Nb2 Pd1 Pt6 (C2/m, #12) / r²SCAN / imaginary part of the interband dielectric function at 0.5 eV: 71 / imaginary part of the interband dielectric function at 0.75 eV: 63 / imaginary part of the interband dielectric function at 1 eV: 55 / imaginary part of the interband dielectric function at 1.25 eV: 49 / imaginary part of the interband dielectric function at 1.5 eV: 42 / imaginary part of the interband dielectric function at 2 eV: 30
Mo3Pd (Pm-3n) / TM / DOS near E_F (about ±0.2 eV): 0.984 states/eV per atom
Au3 Ba1 In1 (Cmcm, #63) / r²SCAN / enthalpy of formation: -0.57 eV/atom
Li14Cr2N8H (P-3) / r²SCAN / site-resolved magnetic moment (Cr): 0.43 μ_B
Mn1 Se4 Y2 (Fd-3m, #227) / r2SCAN+rVV10 and PBEsol+U / highest longitudinal-optic (LO) polar mode frequency: 249 1/cm
Ca2PdRuO6 (C2/m) / r²SCAN / Ca-site V_zz: -3.18 ×10²¹ V/m² / Ca quadrupolar asymmetry parameter η_Q: 0.51 / unsigned quadrupole coupling constant (QCC) of Ca: 3.14 MHz / highest-frequency Ca NQR line: 0.655 MHz / Ru-site V_zz: -2.67 ×10²¹ V/m² / Ru quadrupolar asymmetry parameter η_Q: 0.94
Ba8RhAg6 (R-3) / r²SCAN / density of electronic states at ε_F: 0.65 per eV per atom
Al1 Cr1 S4 Zn1 (Imma, #74) / r²SCAN / Néel transition temperature: 51 K / magnetic transition temperature from mean-field theory (MFT): 93 K / Curie–Weiss temperature: 23 K / spin-wave bandwidth: 32 meV / maximum magnon velocity: 4.6 km/s / lowest spin-wave speed c_min: 1.9 km/s
Cu3 Ge1 Sr1 (P4/nmm, #129) / r²SCAN / Re ε_r at 633 nm wavelength: -9.0 / Im(ε) at 633 nm: 18
Rh(111) on MgCO3(10−14) (calcite structure) / r2SCAN+rVV10 / interlayer distance at the interface: 2.29 Å
CuAlSe2(103) [I-42d] covered by WN(0001) [P-6m2] / r2SCAN+rVV10 with HSE06 band edges (remark: this method failed a lab check: a barrier's change between two metals on one substrate) / Φ_Bn: 1.55 eV / Φ_Bp: 0.757 eV
Cs2V4O9 (P42/m) / r2SCAN+U / √⟨u²⟩ per Cartesian component for Cs at 0 K: 0.049 Å / √⟨u²⟩ per Cartesian component for V at 0 K: 0.040 Å / √⟨u²⟩ per Cartesian component for O at 0 K: 0.064 Å